ScZr3N (Pm-3m) was studied in r2SCAN meta-GGA, where its E_f equals -0.8 eV/atom.

hexagonal SrAgP(0001)/hexagonal MoSe2(0001) was studied in r2SCAN+rVV10 with HSE06 band edges, where its hole barrier from SrAgP into MoSe2 equals 1.20 eV and its electron barrier from MoSe2 into SrAgP equals 0.741 eV.